Computed values

Formula & Space group & Functional & Energy above hull [meV/atom] & Cohesive energy [eV/atom] & Density [g/cm³] \\
\hline
CeCoAl4 & Pmma & r²SCAN & 5 & 4.33 & 4.85 \\